First-principles data

monoclinic Mo$_2$Co$_3$Pt$_4$ in #12 / PBEsol / mean nearest-neighbour (NN) distance of molybdenum for a coordination number of 12 2.666 Å